Simulation summary

DFT-PBEsol gives orthorhombic zirconium titanium silicide ZrTi$_{3}$Si$_{4}$ (space group Pmmm) a volume of the unit cell (8 atoms) of 120.0 Å³. BLYP predicts that niobium has a volume of the unit cell of 37.51 Å³, a number of atoms in the cell of 2 and a volume per atom of 18.76 Å³. r2SCAN+rVV10 gives trigonal In$_{3}$GaSe$_{3}$S (space group P3m1) a volume of the unit cell of 219.3 Å³ and a number of atoms in the cell of 8. DFT-r2SCAN predicts that cubic Sc-Zr-Ag compound Sc$_{2}$ZrAg (space group Fm$\bar{3}$m) has a volume of the unit cell of 345.6 Å³, a number of atoms in the cell of 16 and a volume per atom of 21.60 Å³.